DFT results

Formula; Symmetry; Case; Theory; Tr(κ_ph)/3 at T = 300 K from the phonon Boltzmann equation at the r2SCAN level, with one atomic species assigned a different mass [W/m-K]; Largest principal value of the r2SCAN BTE lattice thermal conductivity tensor at 300 K with the mass of one element artificially altered [W/m-K]; Lattice thermal conductivity along the least conductive direction at 300 K (BTE, r2SCAN, one element's atomic mass modified) [W/m-K]; Ratio of maximum to minimum directional lattice thermal conductivity at 300 K from the Boltzmann transport equation with r2SCAN and an altered atomic mass for one element; Direction-averaged κ_L at 300 K without isotope scattering (r2SCAN phonon BTE, modified atomic mass for one element) [W/m-K]; Average phonon linewidth-to-frequency ratio at 300 K from the r2SCAN Boltzmann transport equation with the mass of one element modified [%]
Cd2SiS4; I-42m; temperature: 300, mass of: S, mass: 79.8; Boltzmann equation in r²SCAN, with S's mass set to 79.8; 3.16; 4.14; 2.67; 1.55; 3.18; 2.32